Crystal & Symmetry & System & Functional & Unsigned energy difference vs. the rock salt polymorph (RPA) [meV per atom] \\
\hline
hexagonal germanium monosulfide & No. 186 & type: rock salt & derived from the RPA on a second structure type (on r2SCAN's orbitals) & 55 \\